According to r2SCAN meta-GGA, WRu4Ga3 (R-3m) has a PDOS(E_F) of tungsten 5d orbitals per eV per atom of W of 0.26, a PDOS(E_F) of ruthenium 4d orbitals per eV per atom of Ru of 0.44, a PDOS(E_F) of gallium 4s orbitals per eV per atom of Ga of 0.011 and a PDOS(E_F) of gallium 4p orbitals per eV per atom of Ga of 0.083. According to r2SCAN meta-GGA, CaRu2Sb2 (I4/mmm, No. 139) has a PDOS(E_F) of calcium 3d orbitals per eV per atom of Ca of 0.18, a PDOS(E_F) of ruthenium 4d orbitals per eV per atom of Ru of 0.44, a PDOS(E_F) of antimony 5s orbitals per eV per atom of Sb of 0.032 and a PDOS(E_F) of antimony 5p orbitals per eV per atom of Sb of 0.15. At the r2SCAN meta-GGA level, PaUSbN2 (I4mm, No. 107) shows a PDOS(E_F) of protactinium 6d orbitals per eV per atom of Pa of 0.011, a PDOS(E_F) of protactinium 5f orbitals per eV per atom of Pa of 0.10, a PDOS(E_F) of uranium 6d orbitals per eV per atom of U of 0.030, a PDOS(E_F) of uranium 5f orbitals per eV per atom of U of 0.40, a PDOS(E_F) of antimony 5s orbitals per eV per atom of Sb of 0.001 and a PDOS(E_F) of antimony 5p orbitals per eV per atom of Sb of 0.048. According to r2SCAN meta-GGA, TaCuSn2 (P4/nmm) has a PDOS(E_F) of tantalum 5d orbitals per eV per atom of Ta of 0.84, a PDOS(E_F) of copper 3d orbitals per eV per atom of Cu of 0.052, a PDOS(E_F) of tin 5s orbitals per eV per atom of Sn of 0.020 and a PDOS(E_F) of tin 5p orbitals per eV per atom of Sn of 0.084. At the r2SCAN meta-GGA level, U3Ga5 (Cmcm, No. 63) shows a PDOS(E_F) of uranium 6d orbitals per eV per atom of U of 0.40, a PDOS(E_F) of uranium 5f orbitals per eV per atom of U of 1.02, a PDOS(E_F) of gallium 4s orbitals per eV per atom of Ga of 0.016 and a PDOS(E_F) of gallium 4p orbitals per eV per atom of Ga of 0.19. At the r2SCAN meta-GGA level, Rh2VGe (Cmcm, No. 63) shows a PDOS(E_F) of rhodium 4d orbitals per eV per atom of Rh of 0.48, a PDOS(E_F) of vanadium 3d orbitals per eV per atom of V of 1.20, a PDOS(E_F) of germanium 4s orbitals per eV per atom of Ge of 0.031 and a PDOS(E_F) of germanium 4p orbitals per eV per atom of Ge of 0.16. At the r2SCAN meta-GGA level, Y2FeRu3 (R-3m, No. 166) shows a PDOS(E_F) of yttrium 4d orbitals per eV per atom of Y of 0.34, a PDOS(E_F) of iron 3d orbitals per eV per atom of Fe of 0.63 and a PDOS(E_F) of ruthenium 4d orbitals per eV per atom of Ru of 0.92. At the r2SCAN meta-GGA level, Sr2Mg12Pt7 (P-6) shows a PDOS(E_F) of strontium 4d orbitals per eV per atom of Sr of 0.48 and a PDOS(E_F) of platinum 5d orbitals per eV per atom of Pt of 0.12. At the r2SCAN meta-GGA level, Y2Sc2CSb2 (I4/mmm, No. 139) shows a PDOS(E_F) of yttrium 4d orbitals per eV per atom of Y of 1.06, a PDOS(E_F) of scandium 3d orbitals per eV per atom of Sc of 0.67, a PDOS(E_F) of carbon 2p orbitals per eV per atom of C of 0.082, a PDOS(E_F) of antimony 5s orbitals per eV per atom of Sb of 0.005 and a PDOS(E_F) of antimony 5p orbitals per eV per atom of Sb of 0.076. At the r2SCAN meta-GGA level, A15 tungsten shows a PDOS(E_F) of tungsten 5d orbitals per eV per atom of W of 0.27. According to r2SCAN meta-GGA, Zr5Ge2Si2 (Cmce, No. 64) has a PDOS(E_F) of zirconium 4d orbitals per eV per atom of Zr of 0.90, a PDOS(E_F) of germanium 4s orbitals per eV per atom of Ge of 0.014, a PDOS(E_F) of germanium 4p orbitals per eV per atom of Ge of 0.21 and a PDOS(E_F) of silicon 3p orbitals per eV per atom of Si of 0.10. According to r2SCAN meta-GGA, CrMnRuGe (F-43m, No. 216) has a PDOS(E_F) of chromium 3d orbitals per eV per atom of Cr of 0.57, a PDOS(E_F) of manganese 3d orbitals per eV per atom of Mn of 0.26, a PDOS(E_F) of ruthenium 4d orbitals per eV per atom of Ru of 0.74, a PDOS(E_F) of germanium 4s orbitals per eV per atom of Ge of 0.024 and a PDOS(E_F) of germanium 4p orbitals per eV per atom of Ge of 0.14. According to r2SCAN meta-GGA, HfZr3 (Imm2) has a PDOS(E_F) of hafnium 5d orbitals per eV per atom of Hf of 0.57 and a PDOS(E_F) of zirconium 4d orbitals per eV per atom of Zr of 0.67. According to r2SCAN meta-GGA, La2YIr (Pnma) has a PDOS(E_F) of lanthanum 5d orbitals per eV per atom of La of 0.90, a PDOS(E_F) of lanthanum 4f orbitals per eV per atom of La of 0.084, a PDOS(E_F) of yttrium 4d orbitals per eV per atom of Y of 0.83 and a PDOS(E_F) of iridium 5d orbitals per eV per atom of Ir of 0.23. According to r2SCAN meta-GGA, BaAg2AuIn (Imm2) has a PDOS(E_F) of barium 5d orbitals per eV per atom of Ba of 0.41, a PDOS(E_F) of silver 4d orbitals per eV per atom of Ag of 0.040, a PDOS(E_F) of gold 5d orbitals per eV per atom of Au of 0.066, a PDOS(E_F) of indium 5s orbitals per eV per atom of In of 0.076 and a PDOS(E_F) of indium 5p orbitals per eV per atom of In of 0.71. At the r2SCAN meta-GGA level, CrAu5 (Cm, No. 8) shows a PDOS(E_F) of chromium 3d orbitals per eV per atom of Cr of 0.45 and a PDOS(E_F) of gold 5d orbitals per eV per atom of Au of 0.079. At the r2SCAN meta-GGA level, NbSnBi (Fddd, No. 70) shows a PDOS(E_F) of niobium 4d orbitals per eV per atom of Nb of 0.73, a PDOS(E_F) of tin 5s orbitals per eV per atom of Sn of 0.024, a PDOS(E_F) of tin 5p orbitals per eV per atom of Sn of 0.23, a PDOS(E_F) of bismuth 6s orbitals per eV per atom of Bi of 0.031 and a PDOS(E_F) of bismuth 6p orbitals per eV per atom of Bi of 0.11. At the r2SCAN meta-GGA level, CoPt4 (I4/mmm) shows a PDOS(E_F) of cobalt 3d orbitals per eV per atom of Co of 1.14 and a PDOS(E_F) of platinum 5d orbitals per eV per atom of Pt of 0.91. According to r2SCAN meta-GGA, La4PdGe (Pmmn, No. 59) has a PDOS(E_F) of lanthanum 5d orbitals per eV per atom of La of 1.00, a PDOS(E_F) of lanthanum 4f orbitals per eV per atom of La of 0.13, a PDOS(E_F) of palladium 4d orbitals per eV per atom of Pd of 0.15, a PDOS(E_F) of germanium 4s orbitals per eV per atom of Ge of 0.035 and a PDOS(E_F) of germanium 4p orbitals per eV per atom of Ge of 0.23. At the r2SCAN meta-GGA level, VMnRu2 (Fm-3m, No. 225) shows a PDOS(E_F) of vanadium 3d orbitals per eV per atom of V of 0.47, a PDOS(E_F) of manganese 3d orbitals per eV per atom of Mn of 0.36 and a PDOS(E_F) of ruthenium 4d orbitals per eV per atom of Ru of 0.71. At the r2SCAN meta-GGA level, Ba3EuNb2O9 (P-3m1, No. 164) shows a PDOS(E_F) of barium 5d orbitals per eV per atom of Ba of 0.025, a PDOS(E_F) of europium 5d orbitals per eV per atom of Eu of 0.096, a PDOS(E_F) of europium 4f orbitals per eV per atom of Eu of 3.16, a PDOS(E_F) of niobium 4d orbitals per eV per atom of Nb of 0.31 and a PDOS(E_F) of oxygen 2p orbitals per eV per atom of O of 0.017. According to r2SCAN+U, Eu2VMoO6 (P-1, No. 2) has a PDOS(E_F) of europium 5d orbitals per eV per atom of Eu of 0.044, a PDOS(E_F) of europium 4f orbitals per eV per atom of Eu of 4.16, a PDOS(E_F) of vanadium 3d orbitals per eV per atom of V of 0.43, a PDOS(E_F) of molybdenum 4d orbitals per eV per atom of Mo of 0.092 and a PDOS(E_F) of oxygen 2p orbitals per eV per atom of O of 0.069. According to r2SCAN meta-GGA, Y4As2PSe (P2/m, No. 10) has a PDOS(E_F) of yttrium 4d orbitals per eV per atom of Y of 0.33, a PDOS(E_F) of arsenic 4s orbitals per eV per atom of As of 0.002, a PDOS(E_F) of arsenic 4p orbitals per eV per atom of As of 0.063, a PDOS(E_F) of phosphorus 3p orbitals per eV per atom of P of 0.060 and a PDOS(E_F) of selenium 4p orbitals per eV per atom of Se of 0.048. At the r2SCAN meta-GGA level, Ti3GaO (Cmcm) shows a PDOS(E_F) of titanium 3d orbitals per eV per atom of Ti of 0.97, a PDOS(E_F) of gallium 4s orbitals per eV per atom of Ga of 0.012, a PDOS(E_F) of gallium 4p orbitals per eV per atom of Ga of 0.15 and a PDOS(E_F) of oxygen 2p orbitals per eV per atom of O of 0.042. At the r2SCAN meta-GGA level, Ti2Bi (I4/mmm, No. 139) shows a PDOS(E_F) of titanium 3d orbitals per eV per atom of Ti of 0.63, a PDOS(E_F) of bismuth 6s orbitals per eV per atom of Bi of 0.007 and a PDOS(E_F) of bismuth 6p orbitals per eV per atom of Bi of 0.12. According to r2SCAN meta-GGA, La2Rh3Sn5 (Cmc21, No. 36) has a PDOS(E_F) of lanthanum 5d orbitals per eV per atom of La of 0.56, a PDOS(E_F) of lanthanum 4f orbitals per eV per atom of La of 0.091, a PDOS(E_F) of rhodium 4d orbitals per eV per atom of Rh of 0.42, a PDOS(E_F) of tin 5s orbitals per eV per atom of Sn of 0.057 and a PDOS(E_F) of tin 5p orbitals per eV per atom of Sn of 0.41. According to r2SCAN meta-GGA, Nb6CoSn2 (P-62m, No. 189) has a PDOS(E_F) of niobium 4d orbitals per eV per atom of Nb of 0.60, a PDOS(E_F) of cobalt 3d orbitals per eV per atom of Co of 0.43, a PDOS(E_F) of tin 5s orbitals per eV per atom of Sn of 0.008 and a PDOS(E_F) of tin 5p orbitals per eV per atom of Sn of 0.054. At the r2SCAN meta-GGA level, RhPd7Cu4 (P-1, No. 2) shows a PDOS(E_F) of rhodium 4d orbitals per eV per atom of Rh of 2.34, a PDOS(E_F) of palladium 4d orbitals per eV per atom of Pd of 0.90 and a PDOS(E_F) of copper 3d orbitals per eV per atom of Cu of 0.32. According to r2SCAN meta-GGA, Y5Ir2Ge (I4/mcm, No. 140) has a PDOS(E_F) of yttrium 4d orbitals per eV per atom of Y of 0.98, a PDOS(E_F) of iridium 5d orbitals per eV per atom of Ir of 0.36, a PDOS(E_F) of germanium 4s orbitals per eV per atom of Ge of 0.011 and a PDOS(E_F) of germanium 4p orbitals per eV per atom of Ge of 0.43. According to r2SCAN meta-GGA, MoPt3Si4 (Pnma, No. 62) has a PDOS(E_F) of molybdenum 4d orbitals per eV per atom of Mo of 0.45, a PDOS(E_F) of platinum 5d orbitals per eV per atom of Pt of 0.14 and a PDOS(E_F) of silicon 3p orbitals per eV per atom of Si of 0.12. At the r2SCAN meta-GGA level, Mn5Ge3B (P63/mcm) shows a PDOS(E_F) of manganese 3d orbitals per eV per atom of Mn of 0.46, a PDOS(E_F) of germanium 4s orbitals per eV per atom of Ge of 0.017, a PDOS(E_F) of germanium 4p orbitals per eV per atom of Ge of 0.11 and a PDOS(E_F) of boron 2p orbitals per eV per atom of B of 0.18. According to r2SCAN meta-GGA, RuIr2Te6 (C2/m, No. 12) has a PDOS(E_F) of ruthenium 4d orbitals per eV per atom of Ru of 0.17, a PDOS(E_F) of iridium 5d orbitals per eV per atom of Ir of 0.14, a PDOS(E_F) of tellurium 5s orbitals per eV per atom of Te of 0.014 and a PDOS(E_F) of tellurium 5p orbitals per eV per atom of Te of 0.12.